Calculated properties

We ran r2SCAN+rVV10 on C10H10AgN3O5 in P-1 and found that its nearest-neighbour O–H distance is 0.99 Å, its nearest-neighbour C–H distance is 1.08 Å, its nearest-neighbour O–N distance is 1.23 Å, its nearest-neighbour C–N distance is 1.34 Å, its nearest-neighbour C–O distance is 1.34 Å and its nearest-neighbour Ag–N distance is 2.13 Å.

When O6SrV2 in C2/m is calculated with DFT-r2SCAN, the bulk modulus divided by modulus of rigidity is 1.18, the longitudinal speed of sound is 4.05 km s⁻¹, the sound velocity vT (shear mode) is 2.56 km s⁻¹, the average sound speed v_avg is 2.81 km s⁻¹, the θ_Debye is 337 K and the amorphous limit of the lattice thermal conductivity is 0.82 W m⁻¹ K⁻¹.

When YbLa2O4I in P4/mmm (+3% biaxial strain in the (001) plane) is calculated with DFT-HSE06 (remark: 4f levels left out), the calculated energy gap is 3.91 eV.

We ran DFT-r2SCAN on MoNbZr in I4mm and found that its formation energy per atom is -0.02 eV per atom.

When Cs3IO5 in Cmcm is calculated with DFT-r2SCAN, the first-order pressure coefficient of the electronic gap is 24.4 meV/GPa, the calculated dE_g/d ln V is -0.67 eV, the calculated dE_g^dir/d ln V is -0.67 eV and the inverse volume compressibility is 27.7 GPa.

When Ir2MnSc2Sn in P-3m1 is calculated with DFT-HSE06, the transverse wave speed cT in a polycrystalline solid is 2.345 km s⁻¹ and the Debye temperature derived from elastic moduli is 302.5 K.

We ran r2SCAN+rVV10 on Cs2PtC2 (10-10) covered by YbIn (110) (remark: this method failed a lab check: work of separation) and found that its work of separation per unit area is 0.44 J/m2.

When B2Ru5Ta3 in P4/mbm is calculated with r2SCAN + spin-orbit coupling (remark: The undoped crystal's own electrons and holes change the coefficient by 10 μV/K or more up to 10²¹ per cm³ at 300 K, up to 10²¹ at 600 K and up to 10²¹ at 900 K, and the second set's often at heavier doping and lower temperature too. Those values, of which some even have their sign reversed, hang on the overlap, and on giving electrons and holes the same relaxation time. r2SCAN can close a real gap. HSE06 gives these bands no gap), the undoped conductivity σ along lattice vector a divided by scattering time τ at 300 K is 14 ×10¹⁸ per Ω m s, the undoped conductivity σ along lattice vector a divided by scattering time τ at 600 K is 15 ×10¹⁸ per Ω m s, the undoped conductivity σ along lattice vector a divided by scattering time τ at 900 K is 16 ×10¹⁸ per Ω m s, the intrinsic c-axis conductivity normalised by the relaxation time τ at 300 K is 390 ×10¹⁸ per Ω m s, the intrinsic c-axis conductivity normalised by the relaxation time τ at 600 K is 390 ×10¹⁸ per Ω m s and the intrinsic c-axis conductivity normalised by the relaxation time τ at 900 K is 390 ×10¹⁸ per Ω m s.

When p-type transport in AgF4La in P4/mmm is calculated with HSE06 + spin-orbit coupling (remark: The holes are so heavy that they may hop rather than move in bands, which the calculation assumes), the Seebeck coefficient at 900 K and a carrier concentration of 1e+18 cm⁻³ is 883 uV/K, the Seebeck coefficient at 900 K and a carrier concentration of 1e+19 cm⁻³ is 684 uV/K, the Seebeck coefficient at 900 K and a carrier concentration of 1e+20 cm⁻³ is 486 uV/K and the Seebeck coefficient at 900 K and a carrier concentration of 1e+21 cm⁻³ is 286 uV/K.

When the 99Ru Mössbauer effect in MgRuY3 in Fmmm is calculated with DFT-r2SCAN, the Ru isomer shift relative to Ru metal is 0.14 mm/s, the Ru quadrupole coupling constant is 0.85 mm/s, the electric field gradient (EFG) Vzz at ruthenium nuclei is 11.0 ×10²¹ V/m² and the EFG asymmetry (Ru) is 0.80.

We ran r2SCAN with HSE06 band edges on strontium substituting for silver in AgInO8W2 in P2/c (growth conditions most conducive to defect formation) (remark: further charges may be stable) and found that its formation energy with the Fermi level at midgap is 0.32 eV.

We ran r2SCAN+rVV10 on C10H15N3OS in P-1 and found that its hole eff. mass (3° from c) is 2.8 m0 and its hole eff. mass (5° from bc-plane normal) is 8.3 m0.

We ran r2SCAN+D4 on C2N2Se in Cmce and found that its direction-averaged hole mass mh (harmonic mean) is 1.717 m0.

When Ca2O6RuYb in P21/c (at T = 300 K) is calculated with DFT-r2SCAN, the phonon frequency below which 50% of the heat is carried is 56 cm^-1 and the phonon frequency below which 90% of the heat is carried is 170 cm^-1.

When cubic CdSe (110) covered by K3Bi (10-10) is calculated with r2SCAN+rVV10, the work of separation per unit area is 0.52 J/m2 and the shortest interatomic distance across the interface is 2.92 Å.

When C6H12N5NaO5 in P-1 is calculated with r2SCAN+rVV10, the E_hull is 233 meV atom⁻¹, the E_coh per atom is 4.40 eV per atom and the crystallographic density Dx is 1.61 g/cm^3.